HSE predicts that hexagonal InGa3Sb3As (space group P6_3mc, No. 186) has a total magnetic moment of 0.00 μB/formula unit.